Computed values

brannerite CdV2O6 by r2SCAN+U → volume of the unit cell (18 atoms) 214.4 Å³, volume per atom 11.91 Å³
PtPdAl2 (Fm-3m) by revTPSS → cell volume V (16 atoms) 227.3 Å³
Nb4Fe2N (Fd-3m) by DFT (r2SCAN) → cell volume 1596 Å³, number of atoms in the cell 112
Y2ZrN3 (C2/m) by PET-OMat-S (machine-learned potential) → cell volume 164.1 Å³, number of atoms in the cell 12
Sc2TeSe (R3m) by DFT (PBEsol) → volume of the unit cell (hexagonal axes) 261.3 Å³, number of atoms in the cell 12
Zr3S2Se4 (P-3m1) by optB88-vdW → unit-cell volume (Z = 1) 222.9 Å³
MgCo2O3 (Cmmm) by DFT (PBEsol) → cell volume (Z = 2) 115.8 Å³
In3Hf6N4 (R3m) by DFT (r2SCAN) → unit cell volume (hexagonal axes) 611.5 Å³, number of formula units Z 3
Sb2Se2Te (R-3m) by PBE+D3 → unit-cell volume (hexagonal axes, 15 atoms) 435.0 Å³, volume per atom 29.00 Å³
CsRbNaScF6 (F-43m) by rev-vdW-DF2 → unit cell volume 677.3 Å³, number of atoms in the cell 40
In5N2P2Sb (I-4m2) by DFT (r2SCAN) → conventional cell volume (20 atoms) 455.6 Å³
Rb3Lu(AsO4)2 (P-3m1) by DFT (r2SCAN) → unit cell volume 237.4 Å³, number of formula units Z 1